Simulation summary

We ran DFT-r2SCAN on Cd2HgZn2Te5 (I-4m2) and found that its cell volume is 650.0 Å³ and its number of atoms in the cell is 20.
We ran r2SCANh on KTlGeCl6 (F-43m, #216) and found that its cell volume (Z = 4) is 935.6 Å³ and its volume per atom is 25.99 Å³.
When CaAg2TiS4 (I-42m, #121) is calculated with DFT-r2SCAN, the cell volume is 388.2 Å³, the number of formula units Z is 2 and the volume per atom is 24.26 Å³.
We ran DFT-r2SCAN on Cu2HgSnSTe2Se (Cm, #8) and found that its cell volume (16 atoms) is 424.5 Å³.
When aluminium niobate (AlNbO4) (P2/c, #13) is calculated with AM05, the cell volume (Z = 2) is 122.0 Å³.
When InAt (Fm-3m, #225) is calculated with DFT-r2SCAN, the cell volume is 353.5 Å³, the number of atoms in the cell is 8 and the volume per atom is 44.19 Å³.
We ran DFT-r2SCAN on Cs4Rb4Au7Br (P-43m) and found that its cell volume is 598.2 Å³ and its number of formula units Z is 1.
We ran DFT-r2SCAN on IrPdNi4Ge4Si2 (I4mm, #107) and found that its cell volume (24 atoms) is 330.8 Å³.
When Na2SnF6 (P-31m) is calculated with DFT-HSE06, the cell volume (9 atoms) is 124.6 Å³.
We ran SevenNet-0+D3(BJ) (machine-learned potential) on TiSn3S4Se4 (P3m1, #156) and found that its cell volume (Z = 1) is 271.9 Å³.
We ran DFT-PBEsol on RbLuF4 (P21/m, #11) and found that its cell volume is 171.1 Å³ and its number of atoms in the cell is 12.
We ran PET-MAD-S 1.6 (machine-learned potential) on BaCa3Si8 (R32) and found that its cell volume (hexagonal axes, 36 atoms) is 802.6 Å³ and its volume per atom is 22.29 Å³.
When Mg3IrNi2In3 (P-62m, #189) is calculated with optPBE-vdW, the cell volume (Z = 1) is 160.0 Å³.
When Li2PuBr6 (P-31m, #162) is calculated with r2SCAN+rVV10, the cell volume (Z = 1) is 252.3 Å³.
When NaInGeF6 (F-43m, #216) is calculated with DFT-PBEsol, the cell volume (36 atoms) is 563.9 Å³.
We ran r2SCAN+rVV10 on Ca4Bi2Te (Pbam) and found that its cell volume is 487.2 Å³ and its number of formula units Z is 2.
When Sr3P6O6N8 (P-3, #147) is calculated with DFT-r2SCAN, the cell volume (Z = 1) is 279.2 Å³.
When wurtzite cobalt monoxide is calculated with r2SCAN+U, the cell volume (Z = 2) is 47.76 Å³.
When C12H12Br2Cl2CuN2 (P-1, #2) is calculated with r2SCAN+D3(BJ), the cell volume (Z = 1) is 369.1 Å³.
When V2MoSi (P42/mmc, #131) is calculated with PET-OMat-S (machine-learned potential), the cell volume (8 atoms) is 109.1 Å³.
When beta-dipotassium carbonate is calculated with DFT-r2SCAN, the cell volume is 372.0 Å³, the number of atoms in the cell is 24 and the volume per atom is 15.50 Å³.
We ran DFT-HSE06 on YTiZr6Cu4 (I4mm, #107) and found that its cell volume is 469.8 Å³ and its number of atoms in the cell is 24.
We ran DFT-r2SCAN on Ta6Mo5Ir (Immm, #71) and found that its cell volume (24 atoms) is 396.2 Å³.
We ran GFN1-xTB (tight binding) on Al6NPAs4 (Pm, #6) and found that its cell volume is 235.9 Å³, its number of atoms in the cell is 12 and its volume per atom is 19.66 Å³.
When Zr5Sn2C3 (R-3m) is calculated with DFT-r2SCAN, the cell volume (hexagonal axes) is 512.5 Å³ and the number of formula units Z is 3.
When Ir2ZnZr (I4/mmm, #139) is calculated with BLYP, the cell volume is 132.2 Å³, the number of atoms in the cell is 8 and the volume per atom is 16.52 Å³.
When TlCrTeO6 (P-31c, #163) is calculated with r2SCAN+U, the cell volume (18 atoms) is 216.9 Å³ and the volume per atom is 12.05 Å³.
We ran r2SCAN+rVV10 on MgMnSe2 (Pna21, #33) and found that its cell volume (Z = 4) is 406.2 Å³.
We ran PBE+D3(BJ) on calcium chloride (CaCl2) (R-3m, #166) and found that its cell volume (hexagonal axes, 9 atoms) is 245.3 Å³.
When BaAu5 (P6/mmm, #191) is calculated with PET-OMat-S (machine-learned potential), the cell volume (Z = 1) is 138.0 Å³.
We ran DFT-r2SCAN on Ti4NbGe3 (P-31m) and found that its cell volume is 261.6 Å³, its number of formula units Z is 2 and its volume per atom is 16.35 Å³.
When Ta8Sn (I4/mmm, #139) is calculated with DFT-r2SCAN, the cell volume is 331.7 Å³ and the number of formula units Z is 2.